First-principles data

In2Al2As3Sb in R3m
functional: rev-vdW-DF2
atomic volume: 28.1 Å^3/atom

CuCNSe in R3m
functional: DFT-LDA
direction-averaged hole mass mh (harmonic mean): 0.435 m_e

CrRuRh4 in C2/m
functional: r2SCAN meta-GGA
on-site magnetic moment m_Cr: 2.66 μB
on-site magnetic moment m_Ru: -0.34 μB

Ti3Zn2Ga in Cmmm
functional: r2SCAN meta-GGA
Drude plasma frequency: 3.98 eV
root-mean-square Fermi velocity: 4.63 ×10⁵ m/s
product of electrical resistivity ρ and carrier mean free path λ: 15.0 ×10⁻¹⁶ Ω m²
lowest free-carrier plasma energy: 2.90 eV
ωp,max: 4.68 eV
ρλ along the most favorable axis: 11.1 ×10⁻¹⁶ Ω m²

Y3Co6Ga2 in Im-3m
functional: r2SCAN meta-GGA
Vzz(Ga): 3.91 ×10²¹ V/m²
η of the EFG at Ga: 0.00
modulus of the gallium nuclear quadrupole coupling e²Qq/h: 16.2 MHz
highest-frequency Ga NQR line: 8.09 MHz

Zn2(SeO3)F2 in Pnma
functional: r2SCAN meta-GGA
Vzz(Zn): -1.46 ×10²¹ V/m²
η of the EFG at Zn: 0.65
modulus of the zinc nuclear quadrupole coupling e²Qq/h: 4.29 MHz
highest-frequency Zn NQR line: 1.20 MHz
Vzz(Se): -36.9 ×10²¹ V/m²
η of the EFG at Se: 0.03

BaPt4Al6 in P-6m2
functional: r2SCAN meta-GGA
calculated band gap Eg: 0.00 eV

TiGeO4 in I-4m2
functional: r2SCAN meta-GGA
Raman shift Δν̃ of the most intense peak: 195 cm⁻¹
percentage of the total Raman spectral area in the strongest line: 27
absolute Raman scattering efficiency of the strongest line: 360 ×10⁻⁹ per cm per sr
Raman scattering efficiency dS/dΩ summed over all modes: 1300 ×10⁻⁹ per cm per sr
average electronic dielectric constant: 4.86

C15 YFe2(111) slab in Fd-3m, a half layer of Fe termination above Y
functional: r2SCAN meta-GGA
outward displacement of the outermost Fe atoms relative to the slab centre: -0.31 Å

Ba3NiSn2O9 in P-3m1
functional: r²SCAN+U
spin polarization at the Fermi level: 99 %

Im-3m Nb(110)/P4/nmm PrOBr(001)
functional: r²SCAN+rVV10
remark: this method failed a lab check: work of separation
W_sep: 0.57 J m-2

AgF2 in Cmce
functional: PBEsol+U
maximum polar LO phonon wavenumber: 498 cm⁻¹

chalcopyrite CuAlTe2(102) slab
functional: r²SCAN+rVV10
surface formation energy: 0.57 J m-2

EuCoOSe in P6_3mc
functional: r²SCAN+U
asymptotic Curie temperature: -157 K

LaRh3Ge2 in P6/mmm
functional: r2SCAN meta-GGA
ρ × λ (worst axis): 44.6 ×10⁻¹⁶ Ω m²

Mn2Ga in I4/mmm
functional: r2SCAN meta-GGA
atomic volume: 14.5 Å^3/atom

InGaAl3Sb5 in Cm, +1.6% biaxial strain in the (001) plane
functional: GGA-PBEsol
direction-averaged hole mass mh (harmonic mean): 0.095 m_e
E_strain: 3.735 meV atom⁻¹
average in-plane stress (tensile positive): 1.240 GPa

Mg4Sb2O9 in P-3c1, O vacancy defect, Wyckoff position 6f (0.29, 0, 0.25)
functional: r²SCAN with HSE06 band edges
ZPL position for hole capture by a center of charge +1: 2.76 eV
reorganization energy for hole capture by the q = +1 defect: 1.38 eV
mean phonon energy Eph for capture of a hole by the +1 charge state: 54 meV
lower-bound estimate of the Huang–Rhys parameter S for hole trapping in charge state +1: 25.5
classical activation energy for non-radiative capture of a hole by the defect with charge +1: 0.34 eV
luminescence peak if a centre of charge +1 captures a hole radiatively: 1.37 eV

Sr4PtPd5P6 in Immm, neutral Pd vacancy defect (site 3 of 3), periodic cell with 32 atoms
functional: HISS
mean density of states in a window of roughly ±0.4 eV centred on EF: 0.216 states/eV per atom

HfMoB2 in Amm2, on the lattice of TaMoB2
functional: HSE03
calculated band gap Eg: 0.00 eV

minrecordite CaZn(CO3)2, Zn vacancy defect, in the growth regime where the defect forms most readily
functional: r²SCAN with HSE06 band edges
remark: further charges may be stable
midgap formation energy: 0.51 eV

V2Fe3Zn in P4/mmm
functional: r2SCAN meta-GGA
atomic volume: 12.5 Å^3/atom

YSnGe in Cmcm
functional: r2SCAN meta-GGA
Re εr at 633 nm wavelength: -1.9
ε″(633 nm): 17

a-Te52Si48
functional: r²SCAN+rVV10
remark: a learned potential made the glass; its conductivities tend to be high
300 K min. thermal conductivity (Cahill-Pohl): 0.32 W m-1 K-1
Cahill–Pohl κ_min in the high-temperature limit: 0.33 W m-1 K-1
longitudinal acoustic (LA) sound velocity vLA: 2.80 km s⁻¹
transverse sound speed cT: 1.57 km s⁻¹

Ga8Te3Se5 in P3m1, +4.5% biaxial strain in the (0001) plane, other dimensions held
functional: r²SCAN+D3(BJ)
mean nearest-neighbour (NN) spacing: 2.520 Å
shortest Te nearest-neighbour distance: 2.661 Å
largest Te–ligand distance in the first coordination shell: 2.664 Å

Ca2CeVO6 in P2_1/c
functional: r²SCAN+U
magnetic moment: 0.00 μB per atom

Li2WBr6 in R-3
functional: r²SCAN+U+rVV10
magnetic moment: 0.22 μB per atom

BeZn3SeTe3 in Pmm2
functional: GGA-PBEsol
average electron effective mass: 0.16 m_e

NdRh3Si2 in P6/mmm
functional: r2SCAN meta-GGA
interband part of Im ε(ω) at a photon energy of 0.5 eV: 22
interband part of Im ε(ω) at a photon energy of 0.75 eV: 24
interband part of Im ε(ω) at a photon energy of 1 eV: 40
interband part of Im ε(ω) at a photon energy of 1.25 eV: 32
interband part of Im ε(ω) at a photon energy of 1.5 eV: 17
interband part of Im ε(ω) at a photon energy of 2 eV: 18

MgVOsIr in F-43m, species: O2
functional: r2SCAN meta-GGA
energy release (−ΔE) on reactive uptake of O2: 11.24 eV per molecule
gravimetric O2 uptake in the first step: 0.7 %

CsYbTe4 in P4/nbm
functional: r²SCAN+rVV10
heat of formation: -1.04 eV/atom

ZrIrCu in Cmcm
functional: HSE06 hybrid DFT
lowest zone-centre optic mode frequency (negative when imaginary): 89.79 cm⁻¹